formula  space group  system  functional  remark  result
indium(III) oxide (In2O3)  Pbcn  indium vacancy (V_In)  r²SCAN with HSE06 band edges  further charges may be stable  zero phonon line (electron capture at charge +2) 1.44 eV; relaxation energy (electron capture at charge +2) 0.76 eV; mean phonon energy (electron capture at charge +2) 54 meV; lower bound on the Huang Rhys factor (electron capture at charge +2) 14.1; classical barrier to nonradiative capture (electron capture at charge +2) 0.15 eV; emission peak if radiative (electron capture at charge +2) 0.68 eV
PtGe–GaSb(110) interface  -  -  r2SCAN  -  interface energy 0.476 J/m²
STO (SrTiO3)  P4mm  antisite strontium on the titanium sublattice (Sr_Ti), under the most favorable growth conditions for the defect  r²SCAN with HSE06 band edges  further charges may be stable; By its imaginary polar vibration the perfect crystal would distort at 0 K, and these numbers are for the undistorted form  formation energy with Fermi level in mid gap 3.35 eV
Cs2Hg2Se3  C2/m  -  PBEsol  doubtful: the gap is so narrow that the bands may be inverted  mean electron mass 0.13 electron masses
NiAs-type magnesium telluride  -  biaxially strained by +0.5% in the (0001) plane  r²SCAN+D3(BJ)-ATM  -  lowest optical phonon at the zone centre (negative if imaginary) 94.96 cm⁻¹; mean electronic relative permittivity 7.599; long-wavelength refractive index (mean over directions) 2.757; birefringence (extraordinary less ordinary index) 0.008
WFe4Ni  F-43m  -  r2SCAN  -  unscreened plasma energy of free electrons 3.58 eV; lowest plasmon 16.09 eV; plasmonic quality −ε1/ε2 at 633 nm 0.13; sunlight absorbed by an opaque piece 37 %; daylight through a 10 nm film 17 %; mean interband ε2 from 800 to 2500 nm 59
TaW2N3  R32  -  PET-OMAD-S (machine-learned potential)  -  bulk modulus 351 GPa
Ag4TeO5  C2/c  -  r2SCAN  -  mean Bader basin volume (Ag) 17.5 Å³; mean Bader basin volume (Te) 8.9 Å³; mean Bader basin volume (O) 11.6 Å³
BiGeTe3  P-31m  -  r²SCAN+rVV10  -  elastic constant (C11) 60.9 GPa; elastic constant (C12) 20.3 GPa; elastic constant (C13) 12.4 GPa; elastic constant (C33) 25.6 GPa; elastic constant (C44) 10.1 GPa; elastic constant (C15) 6.1 GPa
TaZr3C4  Pm-3m  -  LDA  -  density of states within about 0.2 eV of the Fermi level 0.218 states/eV per atom
BaAu2SnS4  I222  holes  HSE06+SOC  -  highest power factor over relaxation time (300 K) 3.5 ×10¹⁰ W/(m K² s); highest power factor over relaxation time (600 K) 9.3 ×10¹⁰ W/(m K² s); highest power factor over relaxation time (900 K) 16 ×10¹⁰ W/(m K² s)
zinc iodate (Zn(IO3)2)  P2_1  -  r2SCAN  -  electron mass (at 4° from c) 1.1 m_e; electron mass (along b) 1.9 m_e; electron mass (at 4° from the normal to the bc plane) 2.0 m_e
SrPt3Si2  P6/mmm  using the SrPt3Ga2 cell parameters  r2SCAN  -  lowest optical phonon at the zone centre (negative if imaginary) -75.62 cm⁻¹
La2Pt3GaSi4  P-4m2  -  r2SCAN  -  energy of formation -1.07 eV per atom
Pt2S3Te  P3m1  biaxially strained by +3% in the (0001) plane  r²SCAN+D3(BJ)  -  lowest optical phonon at the zone centre (negative if imaginary) 39.77 cm⁻¹
Nb4SiC3  P6_3/mmc  -  PBEsol with the coupling to phonons  -  Sommerfeld coefficient γ 13.46 mJ/(mol K²)
C16H14N4O2S  P-1  -  r²SCAN+SOC  -  valence spin splitting 0.00 meV; valence spin splitting coefficient α 0.00 eV Å; conduction spin splitting 0.00 meV; conduction spin splitting coefficient α 0.00 eV Å
SrY2Mg3  P4/mmm  -  r2SCAN  -  interband ε2 (3 eV) 9.1; interband ε2 (5 eV) 4.4
Mg3(BO3)F3  P63/m  Cl on O's site  DD-RSH-CAM  -  transition level above valence band (+1/-1) 7.64 eV; transition level below conduction band (+1/-1) 3.08 eV
BaCuIn3  I-4m2  -  HSE06  -  lowest optical phonon at the zone centre (negative if imaginary) 24.14 cm⁻¹
Cu2CdGeS3Se  Cm  -  PET-OMAD-S (machine-learned potential)  -  volume 20.1 Å³ per atom
CaNbO3  Pnma  temperature: 1600  PET-MAD, by classical dynamics  -  mean linear thermal expansion from 300 K to 1600 K in dynamics under a universal potential 12.5 10⁻⁶/K
Hf6ON  P-31c  -  r2SCAN  -  unscreened plasma energy of free electrons 2.05 eV; least unscreened plasma energy over polarisations 1.82 eV; lowest plasmon 16.72 eV; sunlight absorbed by an opaque piece 48 %; daylight through a 10 nm film 25 %; width of hyperbolic range 0.00 eV
Li4CoIrO6  C2  -  r²SCAN+U  -  nearest neighbours (Co–O) 1.93 Å; nearest neighbours (Ir–O) 1.93 Å; nearest neighbours (Li–O) 2.00 Å